Calculated properties

r²SCAN gives Zr9Mo4Co (P63/mmc) a spectral bandwidth of optical hyperbolicity of 0.00 eV, a CIE 1976 a,b chroma of 2, a L* of 81.7, a color coordinate a* of 0.00, a CIELAB b* of 2 and a minimum plasma frequency over polarization directions of 1.93 eV.

r²SCAN gives Zr₂SiSb₃ (P-4m2) a spectral bandwidth of optical hyperbolicity of 0.00 eV, a CIE 1976 a,b chroma of 4, a L* of 80, a color coordinate a* of -3, a CIELAB b* of 3 and a minimum plasma frequency over polarization directions of 1.75 eV.

r²SCAN gives Ni₃InGe₂ (P6/mmm) a spectral bandwidth of optical hyperbolicity of 0.00 eV, a CIE 1976 a,b chroma of 21, a L* of 80, a color coordinate a* of -1, a CIELAB b* of 21 and a minimum plasma frequency over polarization directions of 3.36 eV.

r²SCAN gives Mn2CoGa (Imm2) a spectral bandwidth of optical hyperbolicity of 0.00 eV, a CIE 1976 a,b chroma of 2, a L* of 79, a color coordinate a* of 0.00, a CIELAB b* of 2 and a minimum plasma frequency over polarization directions of 0.98 eV.

r²SCAN gives Li₂Pd₃B (P4₃32) a spectral bandwidth of optical hyperbolicity of 0.00 eV, a CIE 1976 a,b chroma of 1, a L* of 79, a color coordinate a* of -1, a CIELAB b* of -1 and a minimum plasma frequency over polarization directions of 2.82 eV.

r²SCAN gives Pd₂Ga (Pnma) a spectral bandwidth of optical hyperbolicity of 0.00 eV, a CIE 1976 a,b chroma of 7, a L* of 82, a color coordinate a* of 1, a CIELAB b* of 7 and a minimum plasma frequency over polarization directions of 3.53 eV.